| crystal | symmetry | method | threshold energy for direct absorption of 1 per micrometer [eV] | theoretical onset energy in excess of the band gap E<sub>g</sub> [eV] | threshold energy for direct absorption of 10 per micrometer [eV] | direct-transition absorption coefficient α(589 nm) [per μm] | limiting efficiency of a 0.5-micrometre-thick solar cell based on the direct absorption spectrum [%] |
|---|---|---|---|---|---|---|---|
| CsTl<sub>2</sub>AsO<sub>4</sub> | Imm2, no. 44 | r2SCAN shifted to the HSE06 gap | 3.75 | 0.04 | 4.42 | 0.00 | 0.4 |
| Ba<sub>2</sub>AuInO<sub>4</sub> | P4/mmm, no. 123 | r2SCAN shifted to the HSE06 gap | 3.37 | 0.60 | 4.57 | 0.00 | 1.5 |
| CsTlCdBr<sub>4</sub> | P2<sub>1</sub>/m, no. 11 | r2SCAN+rVV10 shifted to the HSE06 gap | 4.50 | 0.10 | 4.69 | 0.00 | 0.0 |
| GaCmO<sub>3</sub> | Pnma, no. 62 | r2SCAN shifted to the HSE06 gap | 5.34 | 0.46 | 5.72 | 0.00 | 0.0 |